Calculated properties

r²SCAN run on In₅ZnMg₈ in No. 82 finished: conventional cell volume = 646.2 Å³, number of atoms in the cell = 28
MACE-MPA-0 (machine-learned potential) run on RuTiLa₂O₆ in No. 123 finished: conventional cell volume (Z = 1) = 125.8 Å³